LaGaO3 (Pm-3m) was studied in DFT-HSE06, where its calculated band gap Eg equals 4.73 eV. As measured, LaGaO3 (orthorhombic perovskite, Pnma) has a band gap of 4.4 eV.